Simulation summary

Crystal & Space group & System & Method & Band gap of the bands used, in HSE06 with spin-orbit coupling [eV] \\
\hline
Sr2CuGaO3S & P4/nmm & - & r2SCAN's bands fitted to HSE06's (with spin-orbit coupling) & 2.17 \\
barium diselenide & C222₁, no. 20 & temperature: 600, bands: hse06, carriers: electrons, doping: 19 & r2SCAN's bands fitted to HSE06's (with spin-orbit coupling) & 1.57 \\